First-principles data

We ran GGA-PBE on Cs₂Au in Pnma and found that its conventional cell volume is 640.9 Å³ and its number of formula units Z is 4. When PbSnSSe in R3m is calculated with r2SCAN meta-GGA, the conventional cell volume (hexagonal axes, 12 atoms) is 323.7 Å³. We ran TM on PdCd₃ in Fmmm and found that its conventional cell volume (Z = 4) is 289.9 Å³. When CoPt3 in Pm-3m is calculated with r2SCAN+rVV10, the conventional cell volume (4 atoms) is 57.32 Å³ and the volume per atom is 14.33 Å³. We ran Stillinger-Weber (force field) on Cd₃ZnS₃Te in P3m1 and found that its conventional cell volume is 202.9 Å³ and its number of atoms in the cell is 8. We ran r2SCAN+rVV10 on Eu3PbN in Pm-3m and found that its conventional cell volume is 126.2 Å³, its number of atoms in the cell is 5 and its volume per atom is 25.23 Å³. We ran PET-OMat-S (machine-learned potential) on Nb3TaCN3 in Pmm2 and found that its conventional cell volume (Z = 1) is 89.06 Å³. When Ti₃TaSn₂ in P-3m1 is calculated with HSE06 hybrid DFT, the conventional cell volume (6 atoms) is 107.7 Å³. When Li₃Mg in Fm-3m is calculated with MACE-MPA-0 (machine-learned potential), the conventional cell volume is 326.5 Å³ and the number of atoms in the cell is 16. We ran GGA-PBEsol on CuAu-I-type Ga₂SbAs and found that its conventional cell volume is 102.2 Å³ and its number of formula units Z is 1. We ran MACE-MPA-0 (machine-learned potential) on Al₂InGaO₆ in P-6m2 and found that its conventional cell volume is 112.2 Å³ and its number of formula units Z is 1. We ran BEEF-vdW on RhIn2 in Fm-3m and found that its conventional cell volume (12 atoms) is 267.4 Å³ and its volume per atom is 22.28 Å³. When BeZn₃Se₄ in Pm is calculated with r2SCAN meta-GGA, the conventional cell volume is 170.4 Å³ and the number of atoms in the cell is 8. We ran r2SCAN+rVV10 on Ca₃Sc₈In₃S₁₆ in R-3m and found that its conventional cell volume (hexagonal axes) is 1999 Å³, its number of formula units Z is 3 and its volume per atom is 22.21 Å³. When SrCaZr₂O₆ in P4₂mc is calculated with GGA-PBEsol, the conventional cell volume is 529.6 Å³ and the number of atoms in the cell is 40. When BaTa₂O₆ in P-31m is calculated with r2SCANh, the conventional cell volume (9 atoms) is 140.3 Å³ and the volume per atom is 15.59 Å³. When Al₂SbAs in P-4m2 is calculated with GGA-PBE, the conventional cell volume is 107.1 Å³ and the number of formula units Z is 1. When HfTi2VSi4 in Pmm2 is calculated with r2SCAN meta-GGA, the conventional cell volume is 121.4 Å³, the number of formula units Z is 1 and the volume per atom is 15.17 Å³. We ran BLYP on V₆SiAs in Pm-3 and found that its conventional cell volume (8 atoms) is 109.3 Å³. When CsHg₂I₅ in R3 is calculated with r2SCAN+rVV10, the conventional cell volume (hexagonal axes) is 1040 Å³, the number of atoms in the cell is 24 and the volume per atom is 43.33 Å³. When BSe in R-3m is calculated with HSE06+D3, the conventional cell volume (hexagonal axes) is 184.9 Å³ and the number of atoms in the cell is 12. When Ti6CN5 in P-3m1 is calculated with GGA-PBE, the conventional cell volume is 116.3 Å³ and the number of atoms in the cell is 12. We ran AM05 on CsOsF₆ in R-3m and found that its conventional cell volume (hexagonal axes, Z = 3) is 479.9 Å³. We ran GGA-PBE on brunogeierite (Fe₂GeO₄) and found that its conventional cell volume (Z = 8) is 603.1 Å³ and its volume per atom is 10.77 Å³.